DFT results

Formula, Space group, Functional, Magnetic moment per formula unit [μB]
Sn4LiK2Cs, Cmcm, r2SCAN meta-GGA, 0.00